CeO2 (cubic, Fm-3m, Z = 4) by measurement -> unit cell volume 158.5 Å³
Cs2TaCl6 (K2PtCl6 type, Fm-3m, 36 atoms per cell) by measurement -> unit cell volume 1099 Å³